Calculated properties

Crystal, Symmetry, Functional, Result
MnPd15Se32, P1, r2SCAN+rVV10, volume of the unit cell (Z = 1) 1041 Å³
HgNbHSe2, P-6m2, r2SCAN+rVV10, cell volume V 96.70 Å³; number of atoms in the cell 5